MgZnGe2As4 (space group I-4) was studied in PET-OMAD-S (machine-learned potential), where its transverse speed of sound in a polycrystal equals 2.438 km/s and its elastic Debye temperature equals 282.7 K.
Within PET-MAD-S 1.6 (machine-learned potential), BeZn2STeSe (space group C2) is found to have a transverse speed of sound in a polycrystal of 2.700 km/s and an elastic Debye temperature of 321.6 K.
RuIrS4 (space group P21/c) was studied in MACE-MPA-0 (machine-learned potential), where its transverse speed of sound in a polycrystal equals 4.131 km/s and its elastic Debye temperature equals 549.2 K.
Within r²SCAN, Mg4Te3Se (space group P-43m) is found to have a transverse speed of sound in a polycrystal of 2.004 km/s and an elastic Debye temperature of 211.7 K.
Within GGA-PBEsol, Hf3TiSe8 (space group P1) is found to have a transverse speed of sound in a polycrystal of 2.012 km/s and an elastic Debye temperature of 238.3 K.
Within PET-OMat-S (machine-learned potential), Cu2HgSnSSe3 (space group Aem2) is found to have a transverse speed of sound in a polycrystal of 1.745 km/s and an elastic Debye temperature of 200.3 K.
BeZn2Hg2Te5 (space group P1) was studied in SevenNet-l3i5 (machine-learned potential), where its transverse speed of sound in a polycrystal equals 1.636 km/s and its elastic Debye temperature equals 174.1 K.